First-principles data

Task: estimate the r²SCAN+U result for Cs2F6MnPb (space group R-3m).
Answer: magnetic moment 0.00 μB per formula unit

Q: What does r²SCAN give for Ni3O6Pb (space group C2/m)?
A: The net moment is 0.00 μB/formula unit.

Task: estimate the r²SCAN+U result for AuCoO2 (space group P6_3/mmc).
Answer: total spin moment 0.00 μB per formula unit

Q: What does r²SCAN give for Bi2N2Sc3 (space group R-3m)?
A: The M_tot per f.u. is 0.00 μ_B.